MgSb₅ in P3̄m1, No. 164 was studied in r2SCAN+rVV10, where its cell volume V (6 atoms) equals 167.8 Å³.
Within r2SCAN+rVV10, SrHg₂Sn₂ in C2/m, No. 12 is found to have a volume of the unit cell of 553.0 Å³ and a number of formula units Z of 4.
TiCuAl in I4mm, No. 107 was studied in DFT-LDA, where its unit cell volume equals 81.89 Å³, its number of atoms in the cell equals 6 and its volume per atom equals 13.65 Å³.
K2FeRuO6 in R-3m was studied in r²SCAN, where its cell volume (hexagonal axes, Z = 6) equals 697.2 Å³ and its volume per atom equals 11.62 Å³.
Within r²SCAN, Fr4AuBr3 in Cmmm is found to have a unit cell volume (16 atoms) of 826.1 Å³.
Within GGA-PBEsol, Hg3SnS2Te2 in P4/mmm is found to have a conventional cell volume (Z = 1) of 198.4 Å³ and a volume per atom of 24.80 Å³.
Within r2SCAN+U, CrP₂O₆ in C2/c, No. 15 is found to have a cell volume (36 atoms) of 430.2 Å³.
Within r²SCAN, SrYCuS₃ in Cmcm, No. 63 is found to have a conventional cell volume of 522.9 Å³, a number of formula units Z of 4 and a volume per atom of 21.79 Å³.
C₇H₁₅NO₄ in P2₁, No. 4 was studied in r2SCAN+rVV10, where its unit-cell volume (Z = 2) equals 398.5 Å³ and its volume per atom equals 7.380 Å³.
Within GGA-PBEsol, PbSnO3 in R32 is found to have a cell volume (hexagonal axes, Z = 6) of 443.3 Å³.
ZrScP₄ in P6/mmm, No. 191 was studied in DFT-LDA, where its cell volume equals 94.13 Å³ and its number of atoms in the cell equals 6.
Within SevenNet-0 (machine-learned potential), Mg3TaO4 in Cmmm is found to have a unit cell volume (16 atoms) of 162.5 Å³ and a volume per atom of 10.16 Å³.